First-principles data

Formula & Symmetry & Theory & Average volume per atom [Å^3/atom] \\
\hline
Bi4 Ir4 S3 Te1 & R3 & r2SCAN & 20.8 \\